Calculated properties

We ran r²SCAN on TaFe4Sn (space group F-43m, cubic) and found that its sizes of spin moments (with spin-orbit coupling, Ta) is 0.80 μB, its sizes of spin moments (with spin-orbit coupling, Fe) is 2.61 μB and its net spin moment (with spin-orbit coupling) is 8.92 μB per formula unit.
We ran r²SCAN on Ba3U2O4N3 (space group Immm, orthorhombic) and found that its sizes of spin moments (with spin-orbit coupling, U) is 0.44 μB.
We ran r2SCAN+rVV10 on Fr2LiEuBr6 (space group Fm-3m, cubic) and found that its sizes of spin moments (with spin-orbit coupling, Eu) is 6.23 μB.
We ran r²SCAN on PbCuF5 (space group C2/c) and found that its sizes of spin moments (with spin-orbit coupling, Cu) is 1.08 μB.
When Na2Ba6Mn2Ta2O17 (space group P-3m1, trigonal) is calculated with r2SCAN+U, the sizes of spin moments (with spin-orbit coupling, Mn) is 1.53 μB and the net spin moment (with spin-orbit coupling) is 4.00 μB per formula unit.
When PtRhO4 (space group Cmmm, orthorhombic) is calculated with r²SCAN, the sizes of spin moments (with spin-orbit coupling, Rh) is 0.28 μB and the net spin moment (with spin-orbit coupling) is 0.76 μB per formula unit.
When Ba2LuUO6 (space group Fm-3m, cubic) is calculated with r2SCAN+U, the sizes of spin moments (with spin-orbit coupling, U) is 0.83 μB.
We ran r2SCAN+rVV10 on Cs2NpO2Br4 (space group C2/m, monoclinic) and found that its sizes of spin moments (with spin-orbit coupling, Np) is 0.77 μB.
We ran r²SCAN on Nb3Fe8Pt (space group P3m1) and found that its sizes of spin moments (with spin-orbit coupling, Pt) is 0.23 μB and its net spin moment (with spin-orbit coupling) is 17.55 μB per formula unit.
When SrPuO2(TeO3)2 (space group C2/m) is calculated with r2SCAN+rVV10, the sizes of spin moments (with spin-orbit coupling, Pu) is 1.55 μB and the net spin moment (with spin-orbit coupling) is 1.89 μB per formula unit.
We ran r²SCAN on UCoP2 (space group P4/nmm, tetragonal) and found that its sizes of spin moments (with spin-orbit coupling, U) is 1.87 μB, its sizes of spin moments (with spin-orbit coupling, Co) is 0.35 μB and its net spin moment (with spin-orbit coupling) is 2.51 μB per formula unit.
When ordered TiI0.5Br0.5Cl (space group Pmn21, orthorhombic) is calculated with r2SCAN+U+rVV10, the sizes of spin moments (with spin-orbit coupling, Ti) is 1.55 μB.